DFT results

| crystal | symmetry | case | functional | remark | result |
|---|---|---|---|---|---|
| USb2O6 | C2/m | holes | r²SCAN + spin-orbit coupling | The undoped crystal's own electrons and holes change the coefficient by 10 μV/K or more up to 10¹⁸ per cm³ at 900 K, and the second set's often at heavier doping and lower temperature too. Those values hang on the gap, and on giving electrons and holes the same relaxation time. r2SCAN usually makes a gap too narrow. HSE06 gives these bands a gap of 2.43 eV | Seebeck coefficient at 900 K and a carrier concentration of 1e+18 cm⁻³ 636 uV/K; Seebeck coefficient at 900 K and a carrier concentration of 1e+19 cm⁻³ 456 uV/K; Seebeck coefficient at 900 K and a carrier concentration of 1e+20 cm⁻³ 263 uV/K; Seebeck coefficient at 900 K and a carrier concentration of 1e+21 cm⁻³ 103 uV/K |
| La2ScRhO6 | P2_1/c, No. 14 | conduction electrons | HSE06 + spin-orbit coupling | - | Seebeck coefficient at 900 K and a carrier concentration of 1e+18 cm⁻³ -782 uV/K; Seebeck coefficient at 900 K and a carrier concentration of 1e+19 cm⁻³ -583 uV/K; Seebeck coefficient at 900 K and a carrier concentration of 1e+20 cm⁻³ -386 uV/K; Seebeck coefficient at 900 K and a carrier concentration of 1e+21 cm⁻³ -193 uV/K |
| CaYCuSe3 | Cmcm, No. 63 | free holes | HSE06 + spin-orbit coupling | - | Seebeck coefficient at 900 K and a carrier concentration of 1e+18 cm⁻³ 644 uV/K; Seebeck coefficient at 900 K and a carrier concentration of 1e+19 cm⁻³ 446 uV/K; Seebeck coefficient at 900 K and a carrier concentration of 1e+20 cm⁻³ 258 uV/K; Seebeck coefficient at 900 K and a carrier concentration of 1e+21 cm⁻³ 107 uV/K |
| chalcopyrite CaGeN2 | - | conduction electrons | r²SCAN + spin-orbit coupling | - | Seebeck coefficient at 900 K and a carrier concentration of 1e+18 cm⁻³ -493 uV/K; Seebeck coefficient at 900 K and a carrier concentration of 1e+19 cm⁻³ -298 uV/K; Seebeck coefficient at 900 K and a carrier concentration of 1e+20 cm⁻³ -126 uV/K |
| Ni2In-type calcium hydride | - | free holes | r²SCAN + spin-orbit coupling | - | Seebeck coefficient at 900 K and a carrier concentration of 1e+18 cm⁻³ 520 uV/K; Seebeck coefficient at 900 K and a carrier concentration of 1e+19 cm⁻³ 328 uV/K; Seebeck coefficient at 900 K and a carrier concentration of 1e+20 cm⁻³ 144 uV/K |
| β-silver orthovanadate | - | conduction electrons | r²SCAN + spin-orbit coupling | The undoped crystal's own electrons and holes change the coefficient by 10 μV/K or more up to 10¹⁸ per cm³ at 900 K, and the second set's often at heavier doping and lower temperature too. Those values hang on the gap, and on giving electrons and holes the same relaxation time. r2SCAN usually makes a gap too narrow. HSE06 gives these bands a gap of 1.98 eV | Seebeck coefficient at 900 K and a carrier concentration of 1e+18 cm⁻³ -395 uV/K; Seebeck coefficient at 900 K and a carrier concentration of 1e+19 cm⁻³ -380 uV/K; Seebeck coefficient at 900 K and a carrier concentration of 1e+20 cm⁻³ -199 uV/K; Seebeck coefficient at 900 K and a carrier concentration of 1e+21 cm⁻³ -62 uV/K |
| KLiSO4 | P31c | holes | HSE06 + spin-orbit coupling | - | Seebeck coefficient at 900 K and a carrier concentration of 1e+18 cm⁻³ 856 uV/K; Seebeck coefficient at 900 K and a carrier concentration of 1e+19 cm⁻³ 658 uV/K; Seebeck coefficient at 900 K and a carrier concentration of 1e+20 cm⁻³ 460 uV/K; Seebeck coefficient at 900 K and a carrier concentration of 1e+21 cm⁻³ 261 uV/K |
| CaTa2O3(PO4)2 | C2/c, No. 15 | conduction electrons | HSE06 + spin-orbit coupling | - | Seebeck coefficient at 900 K and a carrier concentration of 1e+18 cm⁻³ -770 uV/K; Seebeck coefficient at 900 K and a carrier concentration of 1e+19 cm⁻³ -572 uV/K; Seebeck coefficient at 900 K and a carrier concentration of 1e+20 cm⁻³ -373 uV/K; Seebeck coefficient at 900 K and a carrier concentration of 1e+21 cm⁻³ -177 uV/K |